Computed values

formula	space group	method	result
CaCd2ZnO4	Imma	r²SCAN	unit cell volume (Z = 4) 396.1 Å³; volume per atom 12.38 Å³
HoMnO3	P63cm	PBE0	unit cell volume 366.0 Å³; number of atoms in the cell 30
CoPtGe4	R-3m	r²SCAN	unit cell volume (hexagonal axes) 293.9 Å³; number of atoms in the cell 18
Co2Rh3NiAl6	Pm	r²SCAN	unit cell volume (12 atoms) 148.5 Å³; volume per atom 12.37 Å³
CaTlN	P4/nmm	LDA	unit cell volume (Z = 2) 108.0 Å³
Sr3NiO5	P-1	r2SCAN+U	unit cell volume 746.8 Å³; number of atoms in the cell 54
Mg3ZnO2S2	Pmm2	GGA-PBEsol	unit cell volume 108.3 Å³; number of formula units Z 1; volume per atom 13.54 Å³
Fe6AlSi	P-6m2	GGA-PBEsol	unit cell volume 89.43 Å³; number of atoms in the cell 8; volume per atom 11.18 Å³
BiZn4Sb7O16	P1	r2SCAN+rVV10	unit cell volume 426.7 Å³; number of formula units Z 1
MnNiSe2	P-3m1	MACE-MPA-0 (machine-learned potential)	unit cell volume 69.46 Å³; number of formula units Z 1; volume per atom 17.37 Å³
Sc6Sb2PS3	C2/m	PET-OMAD-S (machine-learned potential)	unit cell volume (Z = 2) 472.0 Å³
Ti9N	P-3m1	r²SCAN	unit cell volume 158.8 Å³; number of formula units Z 1